Computed values

* triclinic TlBe$_{31}$AsTe$_{31}$ [P1]: r2SCAN meta-GGA total magnetic moment 0.00 μB per formula unit
* tetragonal K$_{2}$O [P4$_{2}$/mnm]: r2SCAN meta-GGA total magnetic moment 0.00 μB per formula unit